{"compound": "MgGa2SnN4", "space_group": "Pc", "method": "r2SCAN", "unit cell volume [Å³]": 201.0, "number of atoms in the cell": 16}
{"compound": "PtMnTi", "space_group": "P21/m", "method": "r2SCAN", "volume of the unit cell (12 atoms) [Å³]": 185.8}
{"compound": "V3TiN4", "space_group": "Pm-3m", "method": "LDA", "unit cell volume [Å³]": 67.74, "number of formula units Z": 1}
{"compound": "InAlMgS4", "space_group": "P222", "method": "PET-OMat-S (machine-learned potential)", "unit-cell volume (Z = 1) [Å³]": 168.2, "volume per atom [Å³]": 24.02}